Crystal; Space group; Theory; Result
Mn2Ir; Cmcm; r2SCAN; "cohesive energy 4.94 eV/atom; states at Fermi level 0.45 per eV per atom; unenhanced Sommerfeld coefficient 3.15 mJ/(mol K²); density 12.1 g/cm³; formation energy with spin-orbit coupling -0.404 eV/atom"
Mg2In8Al; P4/mmm; r2SCAN; "cohesive energy 2.40 eV/atom; states at Fermi level 0.40 per eV per atom; unenhanced Sommerfeld coefficient 10.3 mJ/(mol K²); density 6.12 g/cm³"
Mn2ZnGa; P4/mmm; r2SCAN; "cohesive energy 2.84 eV/atom; states at Fermi level 0.42 per eV per atom; unenhanced Sommerfeld coefficient 3.96 mJ/(mol K²); density 7.14 g/cm³"
Pu2HCl3; C2/m; r2SCAN; "cohesive energy 3.96 eV/atom; states at Fermi level 0.61 per eV per atom; unenhanced Sommerfeld coefficient 8.58 mJ/(mol K²); density 6.75 g/cm³; formation energy with spin-orbit coupling -1.768 eV/atom"